When the (O_S–N_S) defect complex in tungstenite (WS₂) (space group #194) is calculated with r2SCAN, the binding energy of the complex (positive means attraction) for N_S⁻ + O_S⁰ ⇌ (N_S–O_S)⁻ is 0.10 eV.

We ran HSE06 on Al on Sc's site next to a vacancy of O in cubic Sc2O3 (space group Ia-3) and found that its binding energy of the complex (positive means attraction) for Al_Sc⁰ + V_O²⁺ ⇌ (Al_Sc–V_O)²⁺ is 0.61 eV, its binding energy of the complex (positive means attraction) for Al_Sc⁰ + V_O⁺ ⇌ (Al_Sc–V_O)⁺ is 0.25 eV, its binding energy of the complex (positive means attraction) for Al_Sc⁰ + V_O⁰ ⇌ (Al_Sc–V_O)⁰ is 0.07 eV and its binding energy of the complex (positive means attraction) for Al_Sc⁰ + V_O⁻ ⇌ (Al_Sc–V_O)⁻ is 0.06 eV.